DFT results

When MgFeV(P2O7)2 (No. 1) is calculated with r2SCAN+U shifted to the HSE06 gap, the zero-frequency electronic refractive index is 1.70, the high-frequency relative permittivity is 2.89, the n at 589 nm is 1.73, the Δn (long-wavelength limit) is 0.069, the birefringence value (Δn) at λ = 589 nm is 0.077 and the ν_d is 30.